Computed values

Q: What does r2SCAN+rVV10 give for the calcium tin iodide Ca2SnI6 [P-31m]?
A: The rms displacement at 298 K (Ca, c) is 0.184 Å, the rms displacement at 298 K (Ca, perpendicular to c) is 0.140 Å, the rms displacement at 298 K (Sn, c) is 0.188 Å, the rms displacement at 298 K (Sn, perpendicular to c) is 0.141 Å, the rms displacement at 298 K (I, c) is 0.159 Å and the rms displacement at 298 K (I, perpendicular to c) is 0.159 Å.

Task: estimate the r2SCAN meta-GGA result for ZnCu2SiSe4 [Pmn21].
Answer: rms displacement at 298 K (Si, a) 0.090 Å, rms displacement at 298 K (Si, b) 0.089 Å, rms displacement at 298 K (Si, c) 0.086 Å, rms displacement at 298 K (Se, a) 0.097 Å, rms displacement at 298 K (Se, b) 0.095 Å and rms displacement at 298 K (Se, c) 0.092 Å

Task: estimate the r2SCAN meta-GGA result for Gd2OSe2 [Pnma].
Answer: rms displacement at 298 K (Se, a) 0.099 Å, rms displacement at 298 K (Se, b) 0.090 Å and rms displacement at 298 K (Se, c) 0.086 Å

Task: estimate the r2SCAN meta-GGA result for BaTeF6 [Fdd2].
Answer: rms displacement at 298 K (Ba, a) 0.103 Å, rms displacement at 298 K (Ba, b) 0.108 Å, rms displacement at 298 K (Ba, c) 0.112 Å, rms displacement at 298 K (Te, a) 0.131 Å, rms displacement at 298 K (Te, b) 0.107 Å and rms displacement at 298 K (Te, c) 0.106 Å

Q: What does r2SCAN+U give for the barium manganese oxide Ba2Mn2O5 [Pbam]?
A: The rms displacement at 298 K (O, a) is 0.086 Å, the rms displacement at 298 K (O, b) is 0.085 Å and the rms displacement at 298 K (O, c) is 0.076 Å.

Q: What does r2SCAN+rVV10 give for the rubidium cadmium chloride RbCdCl3 [Pnma]?
A: The rms displacement at 298 K (Cl, a) is 0.144 Å, the rms displacement at 298 K (Cl, b) is 0.137 Å and the rms displacement at 298 K (Cl, c) is 0.137 Å.

Q: What does r2SCAN+rVV10 give for C6H8MnO4S2 [P21212]?
A: The rms displacement at 298 K (C, a) is 0.156 Å, the rms displacement at 298 K (C, b) is 0.125 Å, the rms displacement at 298 K (C, c) is 0.124 Å, the rms displacement at 298 K (O, a) is 0.166 Å, the rms displacement at 298 K (O, b) is 0.126 Å and the rms displacement at 298 K (O, c) is 0.144 Å.

Task: estimate the r2SCAN meta-GGA result for Sn7GeO16 [Immm].
Answer: rms displacement at 298 K (O, a) 0.077 Å, rms displacement at 298 K (O, b) 0.079 Å and rms displacement at 298 K (O, c) 0.062 Å

Task: estimate the r2SCAN meta-GGA result for Sm2SCl4 [C2/c].
Answer: rms displacement at 298 K (Sm, a) 0.102 Å, rms displacement at 298 K (Sm, b) 0.097 Å, rms displacement at 298 K (Sm, c) 0.088 Å, rms displacement at 298 K (S, a) 0.096 Å, rms displacement at 298 K (S, b) 0.098 Å and rms displacement at 298 K (S, c) 0.088 Å

Task: estimate the r2SCAN+U result for CoNi2TeO6 [R3].
Answer: rms displacement at 298 K (Ni, c) 0.069 Å, rms displacement at 298 K (Ni, perpendicular to c) 0.063 Å, rms displacement at 298 K (Co, c) 0.079 Å, rms displacement at 298 K (Co, perpendicular to c) 0.066 Å, rms displacement at 298 K (Te, c) 0.054 Å and rms displacement at 298 K (Te, perpendicular to c) 0.051 Å

Task: estimate the r2SCAN meta-GGA result for Rb2LiAsO4 [Cmc21].
Answer: rms displacement at 298 K (Rb, a) 0.135 Å, rms displacement at 298 K (Rb, b) 0.147 Å, rms displacement at 298 K (Rb, c) 0.133 Å, rms displacement at 298 K (Li, a) 0.126 Å, rms displacement at 298 K (Li, b) 0.136 Å and rms displacement at 298 K (Li, c) 0.126 Å

Task: estimate the r2SCAN meta-GGA result for the cerium iron germanide CeFeGe3 [I4mm].
Answer: rms displacement at 298 K (Ce, c) 0.083 Å, rms displacement at 298 K (Ce, perpendicular to c) 0.084 Å, rms displacement at 298 K (Fe, c) 0.072 Å, rms displacement at 298 K (Fe, perpendicular to c) 0.071 Å, rms displacement at 298 K (Ge, c) 0.085 Å and rms displacement at 298 K (Ge, perpendicular to c) 0.089 Å

Q: What does r2SCAN meta-GGA give for the lanthanum scandium oxide La3ScO6 [R-3]?
A: The rms displacement at 298 K (La, c) is 0.078 Å, the rms displacement at 298 K (La, perpendicular to c) is 0.069 Å, the rms displacement at 298 K (Sc, c) is 0.076 Å, the rms displacement at 298 K (Sc, perpendicular to c) is 0.072 Å, the rms displacement at 298 K (O, c) is 0.093 Å and the rms displacement at 298 K (O, perpendicular to c) is 0.086 Å.

Task: estimate the r2SCAN+U result for CaFeP2O7 [P-1].
Answer: rms displacement at 298 K (P, a) 0.069 Å, rms displacement at 298 K (P, b) 0.075 Å, rms displacement at 298 K (P, c) 0.079 Å, rms displacement at 298 K (O, a) 0.091 Å, rms displacement at 298 K (O, b) 0.098 Å and rms displacement at 298 K (O, c) 0.103 Å

Task: estimate the r2SCAN+U result for cordylite-(Ce) NaBaCe2C4O12F.
Answer: rms displacement at 298 K (C, c) 0.093 Å, rms displacement at 298 K (C, perpendicular to c) 0.084 Å, rms displacement at 298 K (O, c) 0.127 Å, rms displacement at 298 K (O, perpendicular to c) 0.107 Å, rms displacement at 298 K (F, c) 0.087 Å and rms displacement at 298 K (F, perpendicular to c) 0.246 Å

Task: estimate the r2SCAN meta-GGA result for the rubidium copper sulfide RbCu3S2 [C2/m].
Answer: rms displacement at 298 K (Rb, a) 0.132 Å, rms displacement at 298 K (Rb, b) 0.132 Å, rms displacement at 298 K (Rb, c) 0.131 Å, rms displacement at 298 K (Cu, a) 0.142 Å, rms displacement at 298 K (Cu, b) 0.148 Å and rms displacement at 298 K (Cu, c) 0.137 Å

Task: estimate the r2SCAN meta-GGA result for Ti2AlN [R3m].
Answer: rms displacement at 298 K (Ti, c) 0.055 Å, rms displacement at 298 K (Ti, perpendicular to c) 0.054 Å, rms displacement at 298 K (Al, c) 0.062 Å, rms displacement at 298 K (Al, perpendicular to c) 0.086 Å, rms displacement at 298 K (N, c) 0.065 Å and rms displacement at 298 K (N, perpendicular to c) 0.057 Å

Task: estimate the r2SCAN meta-GGA result for Sc2GeSe [R-3m].
Answer: rms displacement at 298 K (Sc, c) 0.080 Å, rms displacement at 298 K (Sc, perpendicular to c) 0.079 Å, rms displacement at 298 K (Ge, c) 0.073 Å, rms displacement at 298 K (Ge, perpendicular to c) 0.073 Å, rms displacement at 298 K (Se, c) 0.076 Å and rms displacement at 298 K (Se, perpendicular to c) 0.076 Å

Q: What does r2SCAN meta-GGA give for SrCu2O4 [I41/a]?
A: The rms displacement at 298 K (Sr, c) is 0.075 Å, the rms displacement at 298 K (Sr, perpendicular to c) is 0.081 Å, the rms displacement at 298 K (Cu, c) is 0.058 Å, the rms displacement at 298 K (Cu, perpendicular to c) is 0.073 Å, the rms displacement at 298 K (O, c) is 0.071 Å and the rms displacement at 298 K (O, perpendicular to c) is 0.090 Å.

Q: What does r2SCAN+rVV10 give for BiBa4AsO [I4mm]?
A: The rms displacement at 298 K (O, c) is 0.127 Å and the rms displacement at 298 K (O, perpendicular to c) is 0.104 Å.

Q: What does r2SCAN meta-GGA give for α-WB?
A: The rms displacement at 298 K (W, c) is 0.042 Å, the rms displacement at 298 K (W, perpendicular to c) is 0.045 Å, the rms displacement at 298 K (B, c) is 0.067 Å and the rms displacement at 298 K (B, perpendicular to c) is 0.059 Å.

Task: estimate the r2SCAN meta-GGA result for MgCaSrSi2O7 [P21].
Answer: rms displacement at 298 K (Sr, a) 0.085 Å, rms displacement at 298 K (Sr, b) 0.089 Å, rms displacement at 298 K (Sr, c) 0.093 Å, rms displacement at 298 K (Ca, a) 0.098 Å, rms displacement at 298 K (Ca, b) 0.123 Å and rms displacement at 298 K (Ca, c) 0.106 Å

Q: What does r2SCAN+rVV10 give for LaOI [P4/nmm]?
A: The rms displacement at 298 K (La, c) is 0.103 Å, the rms displacement at 298 K (La, perpendicular to c) is 0.075 Å, the rms displacement at 298 K (O, c) is 0.112 Å, the rms displacement at 298 K (O, perpendicular to c) is 0.083 Å, the rms displacement at 298 K (I, c) is 0.114 Å and the rms displacement at 298 K (I, perpendicular to c) is 0.112 Å.

Task: estimate the r2SCAN+rVV10 result for the rubidium cadmium bromide RbCdBr3 [Pnma].
Answer: rms displacement at 298 K (Rb, a) 0.172 Å, rms displacement at 298 K (Rb, b) 0.151 Å, rms displacement at 298 K (Rb, c) 0.156 Å, rms displacement at 298 K (Cd, a) 0.158 Å, rms displacement at 298 K (Cd, b) 0.133 Å and rms displacement at 298 K (Cd, c) 0.145 Å